Simulation summary

Within HSE06, Si on As's site in SrZn2(AsO4)2 (P21/c) (site 4e at 0.06 0.08 0.75) (remark: further charges may be stable) is found to have a transition level above valence band (+1/0) of 0.62 eV, a transition level below conduction band (+1/0) of 4.46 eV, a transition level above valence band (0/-1) of 1.34 eV and a transition level below conduction band (0/-1) of 3.74 eV.
Within HSE06, interstitial Mg in bismuth magnesium oxide Bi$_2$MgO$_4$ (#12) (remark: further charges may be stable) is found to have a transition level above valence band (+2/+1) of 2.82 eV, a transition level below conduction band (+2/+1) of 0.41 eV, a transition level above valence band (+1/0) of 3.18 eV and a transition level below conduction band (+1/0) of 0.05 eV.
A Mg atom occupying an In lattice site in ordered In$_{1.5}$Al$_{0.5}$O$_3$ (#148) was studied in r²SCAN with HSE06 band edges, where its transition level above valence band (0/-1) equals 1.10 eV and its transition level below conduction band (0/-1) equals 2.24 eV.
The complex formed by a Ga atom occupying a Hf lattice site and a Ga atom occupying a Hf lattice site in ordered Hf$_{0.5}$Zr$_{0.5}$O$_2$ (#7) (ordered mixed crystal) was studied in HSE06 (remark: the host may rearrange around Ga_Hf–Ga_Hf(0)), where its transition level above valence band (0/-2) equals 1.67 eV and its transition level below conduction band (0/-2) equals 3.91 eV.
Within HSE06, La on Ca's site in BaCa2(CO3)2F2 (Cmcm) is found to have a transition level above valence band (+1/-1) of 4.74 eV and a transition level below conduction band (+1/-1) of 2.04 eV.
A N atom occupying a S lattice site in rubidium copper vanadium sulfide RbCu$_2$VS$_4$ (#40) (crystallographic site 4b, atomic coordinates (0.25, 0.3, 0.51)) was studied in HSE06, where its transition level above valence band (0/-1) equals 0.49 eV and its transition level below conduction band (0/-1) equals 1.66 eV.
A Ba monovacancy in BaO$_2$Se$_2$SrZn$_2$ (#156) was studied in r²SCAN with HSE06 band edges, where its transition level above valence band (-1/-2) equals 1.12 eV and its transition level below conduction band (-1/-2) equals 2.02 eV.
A Zn monovacancy in zinc arsenide ZnAs$_2$ (#96) was studied in HSE06 (remark: further charges may be stable), where its transition level above valence band (-1/-2) equals 0.68 eV and its transition level below conduction band (-1/-2) equals 1.05 eV.
Within r²SCAN with HSE06 band edges, Si on P's site in RhSbP (P21/c) is found to have a transition level above valence band (0/-1) of 0.01 eV and a transition level below conduction band (0/-1) of 0.73 eV.
Sn on In's site in CrVO4-type InPO4 (Cmcm) was studied in HSE06, where its transition level above valence band (+1/-1) equals 3.62 eV and its transition level below conduction band (+1/-1) equals 0.84 eV.
Within r²SCAN with HSE06 band edges, interstitial H in sillimanite (Al2SiO5) (Pnma) is found to have a transition level above valence band (+1/-1) of 4.52 eV and a transition level below conduction band (+1/-1) of 2.55 eV.
As measured, Si (Fd-3m) has a defect level below the conduction band of 0.054 eV (for As, shallow donor) and a defect level below the conduction band of 0.054 eV (for As, donor, shallow). As on Si's site in open-framework Si (Si24) (Cmcm) (site 8f at 0 0.24 0.05) was studied in HSE06, where its transition level above valence band (+1/0) equals 1.00 eV and its transition level below conduction band (+1/0) equals 0.03 eV.
Within DD-RSH-CAM, N on Ga's site in GaAl3N4 (Pm) is found to have a transition level above valence band (+2/+1) of 1.62 eV, a transition level below conduction band (+2/+1) of 4.07 eV, a transition level above valence band (+1/0) of 2.83 eV, a transition level below conduction band (+1/0) of 2.87 eV, a transition level above valence band (0/-1) of 2.98 eV and a transition level below conduction band (0/-1) of 2.71 eV.
Within r²SCAN with HSE06 band edges, a Mo-on-Zn antisite in zinc molybdenum oxide ZnMo$_2$O$_7$ (#4) is found to have a transition level above valence band (+4/+3) of 1.73 eV, a transition level below conduction band (+4/+3) of 3.12 eV, a transition level above valence band (+3/+2) of 1.99 eV, a transition level below conduction band (+3/+2) of 2.86 eV, a transition level above valence band (+2/+1) of 2.63 eV and a transition level below conduction band (+2/+1) of 2.22 eV.
The complex formed by a Ge atom occupying an Y lattice site and a Hf atom occupying an Y lattice site in cubic O$_3$Y$_2$ (#206) was studied in HSE06, where its transition level above valence band (+2/0) equals 3.31 eV, its transition level below conduction band (+2/0) equals 2.35 eV, its transition level above valence band (0/-1) equals 4.80 eV, its transition level below conduction band (0/-1) equals 0.86 eV, its transition level above valence band (-1/-2) equals 5.08 eV and its transition level below conduction band (-1/-2) equals 0.58 eV.
Within r²SCAN with HSE06 band edges, a N atom occupying an O lattice site in ε-Ag$_2$O$_{11}$V$_4$ (#12) (lattice site 4i, frac. coords [0.32, 0, 0.36]) (remark: further charges may be stable) is found to have a transition level above valence band (+3/+2) of 0.92 eV, a transition level below conduction band (+3/+2) of 0.97 eV, a transition level above valence band (+2/-1) of 1.08 eV and a transition level below conduction band (+2/-1) of 0.81 eV.
Within HSE06, a H monovacancy in C$_6$H$_7$N$_3$O$_3$ (#19) (site 4a: 0.05 0.38 0.37) is found to have a transition level above valence band (+1/0) of 1.55 eV, a transition level below conduction band (+1/0) of 3.66 eV, a transition level above valence band (0/-1) of 3.36 eV and a transition level below conduction band (0/-1) of 1.85 eV.
A Tm atom occupying a Cu lattice site in chalcopyrite CuGaS$_2$ was studied in r²SCAN with HSE06 band edges (remark: further charges may be stable; 4f levels left out), where its transition level above valence band (+2/0) equals 1.57 eV and its transition level below conduction band (+2/0) equals 0.58 eV.
A Cd monovacancy in Cd$_3$O$_2$S (#9) (site 4a: 0.06 0.23 0.51) was studied in HSE06 (remark: further charges may be stable), where its transition level above valence band (+4/+3) equals 0.93 eV, its transition level below conduction band (+4/+3) equals 0.21 eV, its transition level above valence band (+3/+2) equals 1.02 eV, its transition level below conduction band (+3/+2) equals 0.12 eV, its transition level above valence band (+2/+1) equals 1.09 eV and its transition level below conduction band (+2/+1) equals 0.05 eV.
Interstitial H in BiRhSe (P213) was studied in DD-RSH-CAM, where its transition level above valence band (+1/0) equals 0.50 eV and its transition level below conduction band (+1/0) equals 0.02 eV.
O vacancy in LiHo3Ge2O8F2 (C2/c) (site 8f at 0.23 0.41 0.67) was studied in DD-RSH-CAM (remark: further charges may be stable; 4f levels left out), where its transition level above valence band (+2/0) equals 4.34 eV and its transition level below conduction band (+2/0) equals 3.75 eV.
Within r²SCAN with HSE06 band edges, a Cl interstitial defect in m-O$_2$Zr (remark: further charges may be stable) is found to have a transition level above valence band (+3/+1) of 1.35 eV, a transition level below conduction band (+3/+1) of 3.85 eV, a transition level above valence band (+1/0) of 1.80 eV, a transition level below conduction band (+1/0) of 3.41 eV, a transition level above valence band (0/-1) of 1.89 eV and a transition level below conduction band (0/-1) of 3.32 eV.
Within HSE06, a Si monovacancy in Ag$_2$CdSe$_4$Si (#121) is found to have a transition level above valence band (+2/+1) of 0.51 eV, a transition level below conduction band (+2/+1) of 0.89 eV, a transition level above valence band (+1/0) of 0.79 eV, a transition level below conduction band (+1/0) of 0.61 eV, a transition level above valence band (0/-2) of 1.10 eV and a transition level below conduction band (0/-2) of 0.30 eV.
Within HSE06, a Ca monovacancy in calcium zinc nitride Ca$_2$ZnN$_2$ (#139) (remark: further charges may be stable) is found to have a transition level above valence band (+2/-2) of 0.66 eV and a transition level below conduction band (+2/-2) of 0.98 eV.